DFT results

At the HSEsol level, TaTi2SiC4 (#156) (remark: without LO-TO splitting) shows a top zone-centre optical mode of 785 cm⁻¹. At the r2SCAN level, VW6Cr (Cmmm) shows a distance between the nearest vanadium and tungsten atoms of 2.69 angstrom, a distance between the nearest tungsten and chromium atoms of 2.69 angstrom and a closest W–W contact distance of 2.69 angstrom. According to r2SCAN, Ca2Zn4Ga3Al (#115) has a bulk modulus of 66 GPa. At the r²SCAN+U level, CsCrMoF6 (#15) shows a m_e* along a of 9.1 m₀. At the r²SCAN+rVV10 level, CsCuZrSe3 (Cmcm) shows a bulk modulus of 40 GPa. According to r2SCAN, quartz-type BAsO4 (evaluated at temperature T = 600 K) has a median heat-carrier MFP of 37 nm, a median group speed of heat-conducting phonon modes of 3.9 km s⁻¹ and a median relaxation time of heat-carrying phonons of 8.6 ps. At the r2SCAN level, YMn8Fe4 (#8) shows a V/N of 14 Å^3/atom. At the r2SCAN level, Sc5Mg2Pt2Ag (P4/mbm) shows a mean Bader atomic volume of scandium of 13.8 Å³, a mean Bader atomic volume of magnesium of 16.9 Å³, a mean Bader atomic volume of platinum of 39.4 Å³ and a mean Bader atomic volume of silver of 35.2 Å³. At the DD-RSH-CAM level, a Sb-for-Sn substitution (SbSn) in TiSnO4 (#8) (Wyckoff position 2a (0.68, 0, 0.65)) shows a donor level (0/+) above E_v of 3.64 eV and a donor level (0/+) below E_c of 1.21 eV. According to r2SCAN, Ba3SrMg2Si4O14 (#8) has a root-mean-square displacement of barium atoms along a at 298 K of 0.087 angstrom, an rms displacement of Ba along the b axis at 298 K of 0.084 angstrom, a √⟨u_c²⟩ of Ba at 298 K of 0.085 angstrom, a root-mean-square displacement of strontium atoms along a at 298 K of 0.076 angstrom, an rms displacement of Sr along the b axis at 298 K of 0.100 angstrom and a √⟨u_c²⟩ of Sr at 298 K of 0.086 angstrom. At the r²SCAN+rVV10 level, Sn5(BF4)F9 (#14) shows a B-site V_zz of -0.21 ×10²¹ V/m², an EFG asymmetry parameter η at the B site of 0.95, a magnitude of the B quadrupole coupling constant of 0.204 MHz and a highest NQR transition frequency for B of 0.117 MHz. According to r2SCAN, the 99Ru Mössbauer spectrum of SrLaMnRuO6 (#7) has a Ru Mössbauer shift δ (w.r.t. Ru metal) of -0.06 mm/s, a Ru quadrupole interaction eQV_zz of 0.14 mm/s, a Ru-site V_zz of 1.78 ×10²¹ V/m² and an EFG asymmetry parameter η at the Ru site of 0.58. According to r2SCAN, AgBiO2 (P63/mmc) has a Pugh's ductility index (B/G) of 5.36, a longitudinal elastic wave velocity (v_l) of 3.95 km s⁻¹, a shear-wave speed c_s of 1.53 km s⁻¹, a mean sound velocity v_m of 1.73 km s⁻¹, a Θ_D of 196 K and a glass limit of κ_lat of 0.56 W/m·K. According to r2SCAN, Ba12Au6In (#204) has an atomization energy per atom of 3.05 eV/atom, a calculated density of 6.27 g/cc and a ΔE_f with SOC of -0.556 eV/atom. According to r2SCAN, SrNiZnGa (#160) has an interband imaginary permittivity ε″ at 0.5 eV of 59, an interband imaginary permittivity ε″ at 0.75 eV of 31, an interband imaginary permittivity ε″ at 1 eV of 18, an interband imaginary permittivity ε″ at 1.25 eV of 14, an interband imaginary permittivity ε″ at 1.5 eV of 10 and an interband imaginary permittivity ε″ at 2 eV of 8.6. At the r2SCAN level, Tl3Cu2ZnF9 (#164) shows a density of states at the Fermi level with spin-orbit coupling of 0.11 per eV per atom.